Task: estimate the r2SCAN+rVV10 result for Al3P2As [P3m1].
Answer: cell volume V 126.8 Å³ and number of formula units Z 1